r2SCAN meta-GGA gives YbCoC$_2$ (Amm2, orthorhombic) a R at λ = 450 nm of 37 %, a R at λ = 550 nm of 38 %, a R at λ = 633 nm of 44 % and a R at λ = 650 nm of 45 %.
r2SCAN meta-GGA gives the (112) Pt$_2$CuAl surface (P4/mmm, tetragonal) a WF of 4.8 eV.